Task: estimate the DFT (LDA) result for γ-silicon nitride (#227).
Answer: lattice constant a 7.691 Å
Experiment gives Si3N4 (Fd-3m) a = 7.738 Å (γ, spinel).

Q: What does DFT-HSE06 give for AlGa₃P₄ (#121)?
A: The maximum phonon frequency ω_max at Γ (HSE06, no NAC) is 447 cm^-1, the IR intensity of the strongest mode (HSE06) is 1012 km/mol per formula unit, the total IR intensity per unit volume (HSE06) is 18.44 km/mol per Å³ and the fraction of the total IR intensity in the strongest line (HSE06) is 34 %.

Q: What does DFT-r2SCAN give for BaPt2GaGe (P4/nmm)?
A: The real dielectric function ε1(633 nm) is -4.2 and the absorptive part ε2 of the complex permittivity for 633 nm light is 11.

Q: What does DFT-HSE06 give for Cd₃Mg₂Se₅ (#119)?
A: The ε_inf is 5.22, the optical index n is 2.29, the optical anisotropy Δn is 0.011, the reflectivity below the band gap is 0.153 and the high-frequency polarizability α∞ is 38.3 Å³ per formula unit.

Q: What does diffusion Monte Carlo on cohesion (with LDA's fixed nodes) give for Ca₈As₅Br (#82)?
A: The DMC atomization energy per atom is 3.62 eV/atom.

Task: estimate the HSE06+D3(BJ) result for Zr3SeS (Cmcm).
Answer: volume 19.1 A^3/atom

Task: estimate the r2SCAN+rVV10 with HSE06 band edges result for La replacing Ba (LaBa) in Ga₂BaSe₄ (#66) (in the growth that favours it most) (remark: further charges may be stable).
Answer: defect formation energy at the valence band maximum (q = +1) -1.45 eV

Q: What does r2SCAN+rVV10 give for V₂Li₂SeS₃ (#26)?
A: The largest local moment is 1.27 μ_B and the Js is 0.00 T.